{"compound": "ε-GaSe(0001)/BeO(11-20) heterointerface", "method": "r2SCAN+rVV10 with HSE06 band edges", "valence band offset of GaSe with respect to BeO [eV]": 3.08, "conduction band offset of GaSe with respect to BeO [eV]": -4.73}